Calculated properties

manganese vanadium oxide (MnV3O4) in No. 166 by r2SCAN+U => density 5.50 g/cm³
sodium calcium vanadium fluoride (Na2Ca3V2F12) in No. 8 by r2SCAN+U => density 3.15 g/cm³
L12 Ag3In by r²SCAN => density 9.92 g/cm³, energy above competing phases 13 meV/atom, cohesive energy 2.79 eV/atom, states at Fermi level 0.29 per eV per atom
potassium zinc antimonide (K4ZnSb2) in No. 166 by PBE => density 2.52 g/cm³, energy above competing phases -32 meV/atom, cohesive energy 1.87 eV/atom
K2AgBi in Cmcm by r²SCAN => density 4.58 g/cm³, energy above competing phases -25 meV/atom, cohesive energy 2.14 eV/atom
Li2BaPb in Pmmn by r2SCAN+rVV10 => density 5.19 g/cm³, energy above competing phases -32 meV/atom, cohesive energy 2.67 eV/atom, states at Fermi level 0.08 per eV per atom
magnesium iridium zinc boride (MgIr5Zn2B2) in No. 65 by r²SCAN => density 14.44 g/cm³, energy above competing phases 35 meV/atom, cohesive energy 5.63 eV/atom, states at Fermi level 0.37 per eV per atom
AgAu2Zn in Fm-3m by PBEsol => density 14.57 g/cm³, states at Fermi level 0.27 per eV per atom
PmInSe2 in R-3m by r²SCAN => density 5.78 g/cm³, energy above competing phases 54 meV/atom
SeS2 in C2 by r2SCAN+rVV10 => density 3.12 g/cm³, energy above competing phases 33 meV/atom, cohesive energy 2.92 eV/atom
TaRe2B in Pnma by PBE => density 17.66 g/cm³, energy above competing phases 21 meV/atom, cohesive energy 7.93 eV/atom, states at Fermi level 0.29 per eV per atom
lithium magnesium titanium boride (Li3Mg2Ti2B2) in No. 187 by r²SCAN => density 2.09 g/cm³, energy above competing phases 68 meV/atom, cohesive energy 3.67 eV/atom, states at Fermi level 0.43 per eV per atom
cerium platinum germanide (CePtGe) in No. 109 by r²SCAN => density 10.13 g/cm³, energy above competing phases 25 meV/atom, cohesive energy 5.65 eV/atom, states at Fermi level 0.93 per eV per atom
rubidium zinc vanadium oxide (RbZnVO4) in No. 159 by r²SCAN => density 3.67 g/cm³, energy above competing phases -25 meV/atom, cohesive energy 4.92 eV/atom
magnesium rhodium silicide (Mg2RhSi) in No. 216 by r²SCAN => density 5.02 g/cm³, energy above competing phases 261 meV/atom, cohesive energy 3.71 eV/atom, states at Fermi level 0.31 per eV per atom
Mg3Pd3InSb2 in P3m1 by r²SCAN => density 6.63 g/cm³, energy above competing phases 33 meV/atom, cohesive energy 3.38 eV/atom, states at Fermi level 0.31 per eV per atom
AsGa2AlN4 in No. 6 by PBE => density 5.011 g/cm³, mean distance to the nearest neighbour 1.935 Å, lattice constant a 5.505 Å, lattice constant b 3.180 Å, lattice constant c 5.645 Å, β of the conventional cell 94.25 °
intermetallic KPdPtZn3 in No. 187 by r²SCAN => density 7.89 g/cm³, energy above competing phases 76 meV/atom, cohesive energy 2.89 eV/atom, states at Fermi level 0.31 per eV per atom
intermetallic Y3Mg3Co4 in No. 65 by r²SCAN => density 4.75 g/cm³, cohesive energy 3.73 eV/atom, states at Fermi level 0.59 per eV per atom
intermetallic Pd4AuBi2 in No. 12 by r2SCAN+rVV10 => density 13.32 g/cm³, energy above competing phases 22 meV/atom, cohesive energy 4.04 eV/atom, states at Fermi level 0.45 per eV per atom
intermetallic YIrSn in No. 189 by r²SCAN => density 10.49 g/cm³, cohesive energy 5.74 eV/atom, states at Fermi level 0.79 per eV per atom
strontium iridium nitride (Sr3IrN3) in No. 176 by r²SCAN => density 6.08 g/cm³, cohesive energy 4.50 eV/atom, states at Fermi level 0.466 per eV per atom
InSn2IBr4 in No. 140 by r2SCAN+rVV10 => density 5.07 g/cm³, energy above competing phases 39 meV/atom, cohesive energy 2.84 eV/atom
KTl in R32 by r²SCAN => density 4.56 g/cm³, energy above competing phases 56 meV/atom, cohesive energy 1.59 eV/atom, states at Fermi level 0.40 per eV per atom
potassium cerium nickel arsenide (KCeNi2As2) in No. 164 by r²SCAN => density 5.79 g/cm³, energy above competing phases 39 meV/atom, cohesive energy 4.08 eV/atom, states at Fermi level 0.45 per eV per atom
ErAuPb in F-43m by r²SCAN => density 12.40 g/cm³, energy above competing phases -71 meV/atom, states at Fermi level 0.04 per eV per atom
ordered BeI1.5Br0.5 in No. 5 by r2SCAN+rVV10 => density 4.35 g/cm³, energy above competing phases 15 meV/atom, cohesive energy 3.03 eV/atom
rubidium gold tantalum selenide (RbAu2TaSe4) in No. 3 by r²SCAN => density 6.35 g/cm³, cohesive energy 3.93 eV/atom
Ba(OH)Cl in Pnma by r2SCAN+rVV10 => density 4.44 g/cm³, energy above competing phases -32 meV/atom, cohesive energy 4.59 eV/atom
FeAsO4 in No. 7 by PBE => density 2.90 g/cm³, energy above competing phases -45 meV/atom, cohesive energy 4.60 eV/atom [lab value: FeAsO4 (monoclinic, P21/c): density 4.32 g/cm³ (single crystal, specific gravity)]
copper selenide (Cu3Se8) in No. 148 by r²SCAN => density 6.02 g/cm³, energy above competing phases 73 meV/atom, cohesive energy 2.94 eV/atom, states at Fermi level 0.77 per eV per atom
Ac2BeSiO6 in No. 225 by r²SCAN => density 8.92 g/cm³, energy above competing phases 248 meV/atom, cohesive energy 6.48 eV/atom